DFT results

hexagonal TiPdGe (#189) by DFT (r2SCAN) → N(E) within ~0.2 eV of EF 0.478 states/eV per atom